Computed values

SrMgCl4 in P4/mmm by PBE -> unit cell volume (6 atoms) 151.7 Å³
LiSr2Mg2GaN4 in P21/m by r2SCAN -> unit cell volume 274.4 Å³, number of formula units Z 2
ordered Ge0.2Si0.8C in I-4 by PBEsol -> unit cell volume (20 atoms) 212.9 Å³, volume per atom 10.64 Å³
Nb2Ni5Pd5 in Pmmm by r2SCAN -> unit cell volume 161.9 Å³, number of atoms in the cell 12
CuGaSe2 in R-3m by r2SCAN -> unit cell volume (hexagonal axes, 12 atoms) 272.5 Å³
KAgSbCl6 in C2 by HSE06 -> unit cell volume (Z = 2) 570.6 Å³, volume per atom 31.70 Å³
NaBa2AgBr6 in R3 by r2SCAN -> unit cell volume (hexagonal axes) 1045 Å³, number of atoms in the cell 30
MnPt5Zn4 in P4/mmm by rVV10 -> unit cell volume 150.2 Å³, number of atoms in the cell 10